First-principles data

crystal  space group  theory  remark  result
ScInBN₃  P3̄m1  PET-OMAD-S (machine-learned potential)  -  unit cell volume (Z = 2) 116.2 Å³
CeNiSn  P63/mmc  PBEsol  -  unit cell volume (6 atoms) 126.5 Å³
SnSi₄C₅  R3m  PET-OMAD-S (machine-learned potential)  -  unit cell volume (hexagonal axes) 342.2 Å³; number of formula units Z 3
CaZn₃O₄  Amm2  PBEsol  doubtful: it relaxed to a cell whose proportions differ from the given one's by over 8%  unit cell volume (Z = 2) 208.9 Å³; volume per atom 13.05 Å³
NaSi₂  P4₁32  PET-OMat-S (machine-learned potential)  -  unit cell volume 262.8 Å³; number of formula units Z 4
SnICl  Pnma  rev-vdW-DF2  -  unit cell volume 376.0 Å³; number of atoms in the cell 12
K₂AgSbS₄  I4̄  r²SCAN  -  unit cell volume (Z = 2) 455.2 Å³
RhNbO₄  Cmmm  r²SCAN  -  unit cell volume (Z = 2) 133.7 Å³
BaMg₂NiGa  P4/mmm  r²SCAN  -  unit cell volume 117.8 Å³; number of atoms in the cell 5
Sc₂RuAl₄Ge₂  I4/mmm  r²SCAN  -  unit cell volume 318.8 Å³; number of formula units Z 2
MnFe2Ni3  P4/mmm  PET-OMat-S (machine-learned potential)  -  unit cell volume 67.83 Å³; number of atoms in the cell 6
RuCo  Pm3̄m  PBE  -  unit cell volume (Z = 1) 24.98 Å³